Computed values

Formula; Space group; Functional; Largest shear thickness coupling k2 [%]; Largest clamped film e31f [C/m²]; Largest harvesting figure [GPa]
4H-tin(IV) sulfide; No. 186; r2SCAN+rVV10 and r2SCAN; 0.2; 0.05; 0
Ca3Lu4O9; No. 146; r²SCAN; 2.7; 0.59; 2.6